Task: estimate the r2SCAN result for Cl6 K1 Rb1 Ti1 (I-4) (on the lattice of RbKZrCl6) (remark: doubtful).
Answer: electron band mass 3.25 m_e

Q: What does r2SCAN+rVV10 give for GaTa4Te4Se4 (F-43m)?
A: The E_coh is 5.09 eV/atom and the formation energy with SOC is -0.681 eV/atom.

Q: What does r2SCAN give for Au2 Hf2 Zn15 (R-3m)?
A: The cell volume per atom is 14.9 A^3/atom.

Task: estimate the HSE06 with r2SCAN's spin-orbit shift result for a bilayer with MoxW1−xTe2 (x = 0.5) on top of tungsten diselenide.
Answer: calculated bandgap of WSe2 1.72 eV and calculated bandgap of Mo0.5W0.5Te2 1.29 eV

Q: What does r2SCAN give for the Mössbauer signal from 121Sb nuclei in Ge1 Rh2 Sb1 (Pmn2_1)?
A: The δ(Sb) relative to InSb is 1.39 mm/s, the eQV_zz(Sb) is 5.56 mm/s, the electric field gradient V_zz at Sb is -12.7 ×10²¹ V/m² and the Sb-site field-gradient asymmetry parameter is 0.69.

Task: estimate the r2SCAN+rVV10 result for Ba2 S1 Se1 (R-3m).
Answer: shear modulus 25.0 GPa, modulus of elasticity 62.9 GPa, Poisson's ratio 0.26, calculated density 4.67 g/cm³, bulk modulus 43.5 GPa and universal elastic anisotropy index 1.0

Q: What does r2SCAN give for Cs1 Eu1 O2 (P6_3/mmc)?
A: The electron occupation of the 5p subshell per cesium atom is 5.9, the band center ε_5p − E_VBM of occupied Cs states is -8.95 eV, the electron occupation of the 5d subshell per europium atom is 1.2, the band center ε_5d − E_VBM of occupied Eu states is -2.58 eV, the electron occupation of the 4f subshell per europium atom is 6.2 and the band center ε_4f − E_VBM of occupied Eu states is -1.15 eV.

Task: estimate the r2SCAN result for cristobalite-type BPO4 (at 300 K).
Answer: lattice heat conductivity 52 W/(m·K), isotopically pure κ_ph 53 W/(m·K), lattice thermal conductivity κ_L for 100 nm grains 30 W/(m·K), lattice thermal diffusivity 26 mm²/s, isochoric volumetric heat capacity 2.04 MJ/(m³ K) and heat-capacity-weighted anharmonic linewidth (% of frequency) 0.65

Task: estimate the HSE06 result for Sb on Ge's site next to interstitial O in diamond-cubic Ge (Fd-3m).
Answer: total spin moment for q = +1 0 Bohr magnetons

Q: What does r2SCAN with HSE06 band edges give for the N_O defect in B1 Bi3 O9 Te1 (P6_3) (site 6c at 0.12 0.58 0.72, in the growth that favours it most)?
A: The E_form at the VBM (q = +3) is 1.55 eV, the E_form at the VBM (q = +2) is 2.22 eV, the E_form at the VBM (q = +1) is 3.18 eV, the E_form at the VBM (q = 0) is 3.93 eV and the E_form at the VBM (q = -1) is 5.13 eV.

Task: estimate the r2SCAN with HSE06 band edges result for Si on N's site in baddeleyite-type NbON (P21/c) (remark: further charges may be stable).
Answer: (3+/2+) defect level above the top of the valence band 2.39 eV

Task: estimate the PET-OMAD-S (machine-learned potential) result for Al1 As2 In3 Sb2 (P3m1) (remark: without LO-TO splitting).
Answer: highest Γ-point phonon frequency 333 1/cm

Q: What does r2SCAN give for Cs2PbHgO4 (C2)?
A: The energy above hull (E_hull) is 36 meV per atom, the E_coh is 3.08 eV/atom, the calculated density is 6.97 g/cm³ and the formation energy with SOC is -1.059 eV/atom.

Q: What does r2SCAN give for CuAgGeS2Te (Cm) (+3% biaxial strain in the (010) plane)?
A: The lowest Γ-point phonon frequency excluding acoustic modes (imaginary reported as negative) is 39.57 1/cm.

Q: What does r2SCAN give for La1 Pt3 Sn1 (P4mm)?
A: The formation energy per atom is -0.93 eV/atom.

Q: What does r2SCAN+U give for Al1 Ca2 Mo1 O6 (P2_1/c)?
A: The highest phonon frequency ω_max is 826 1/cm, the average phonon frequency ⟨ω⟩ is 371 1/cm, the Debye characteristic temperature from the first moment of the phonon spectrum is 712 K, the largest gap in the vibrational density of states (VDOS) is 58 1/cm, the zero-point energy (ZPE) is 69.0 meV per atom and the c_V(298 K) is 0.631 J g⁻¹ K⁻¹.